Simulation summary

With r2SCAN, we obtain for orthorhombic Ni14CuAs [Amm2, no. 38] a field gradient Vzz (Cu) of 4.19 ×10²¹ V/m², a field gradient's asymmetry (Cu) of 0.49, a quadrupole coupling size (Cu) of 22.3 MHz, a highest NQR line (Cu) of 11.6 MHz, a field gradient Vzz (As) of 2.48 ×10²¹ V/m² and a field gradient's asymmetry (As) of 0.21.
With r2SCAN, we obtain for cubic SnGe [F-43m, no. 216] a density of states within about 0.2 eV of the Fermi level of 0.014 states/eV per atom, a shear modulus (Hill average) of 36.18 GPa, a Young's modulus (Hill average) of 88.90 GPa, an energy relative to the P21 structure of -125.9 meV/atom, a Poisson's ratio (Hill average) of 0.229 and a Vickers hardness (empirical estimate) of 5.463 GPa.
Calculations on a neutral Ti vacancy in FeTi4S8 [C2/m] (site 4i at 0.26 0 0.01, Ti-rich) with r2SCAN yield a unrelaxed formation energy of 5.15 eV and a change of net moment of 3 μB.
Calculations on Ag2BeSiSe4 [I-4] with revTPSS yield a computed band gap of 1.55 eV.
Calculations on trigonal Mg2VO3 [P-3m1, no. 164] (start: HSE06) with spin-polarised G0W0 from HSE06 (with PBEsol+U's spin-orbit coupling added) yield a band gap by G0W0 from HSE06 with spin-orbit coupling of 3.85 eV, a splitting of the conduction edge between the spins by G0W0 from HSE06 with spin-orbit coupling of 0.00 eV and a margin from the conduction edge up to the lowest empty d level by G0W0 from HSE06 with spin-orbit coupling of 1.25 eV.
Calculations on Ca3Co2Sn7 [Cmmm] with r2SCAN yield a states at the Fermi level of 0.60 per eV per atom.
Calculations on tetragonal NbPd5Ag2 [I4/mmm, no. 139] with r2SCAN yield an elastic constant (C11) of 231 GPa, an elastic constant (C12) of 135 GPa, an elastic constant (C13) of 133 GPa, an elastic constant (C33) of 207 GPa, an elastic constant (C44) of 66.2 GPa and an elastic constant (C66) of 90.1 GPa.
With r2SCAN with HSE06 band edges, we obtain for an Y antisite on the Rb site (Y_{Rb}) in rhombohedral RbYO2 [R-3m, no. 166] (remark: further charges may be stable) a transition level above valence band (+2/+1) of 4.24 eV and a transition level below conduction band (+2/+1) of 0.92 eV.
With r2SCAN, we obtain for trigonal PbScPuO6 [P-31c, no. 163] an energy above hull of 69 meV/atom, a cohesive energy of 5.53 eV/atom, a density of 7.17 g/cm³ and a formation energy with spin-orbit coupling of -2.552 eV/atom.
Calculations on monoclinic Y6Te2S [C2/m, no. 12] with r2SCAN+rVV10 yield a resistivity times mean free path along worst axis of 52.4 ×10⁻¹⁶ Ω m².
Calculations on tetragonal FeCo4Ni4 [I4/mmm, no. 139] with r2SCAN yield an absorption of a small sphere in water (400 to 700 nm) of 13 μm²/μm³ and an absorption of a small sphere in water (700 to 1350 nm) of 3.9 μm²/μm³.
With r2SCAN, we obtain for orthorhombic Ca2BiO4 [Pbam, no. 55] a states at Fermi level with spin-orbit coupling of 0.31 per eV per atom.
Calculations on the random-alloy phase of LaTi0.75Pd0.25O3 [Pnma, no. 62] with r2SCAN+U (remark: The cell didn't keep the structure that is given, since its atoms moved up to 1.2 Å from their sites, so its values are those of a distorted form) yield an energy of formation of -3.33 eV/atom.
Calculations on orthorhombic Mg5Au2Ga [Pbam, no. 55] with r2SCAN yield an interband ε2 (3 eV) of 7.1 and an interband ε2 (5 eV) of 2.7.
Calculations on orthorhombic CaZn3O4 [Amm2, no. 38] with PBEsol yield a lowest optical phonon at the zone centre (negative if imaginary) of 47.02 cm⁻¹.
Calculations on monoclinic Al3GaAs2Sb2 [C2, no. 5] with HSE06 yield a highest zone-centre vibration of the computed cell of 359.1 cm⁻¹ and an energy of mixing from Al2AsSb and Ga2AsSb in the I-42d structure of 2.342 meV/atom.